tetragonal CdLaSrH (space group P4/nmm) / rev-vdW-DF2 / total spin moment 0.00 μB per formula unit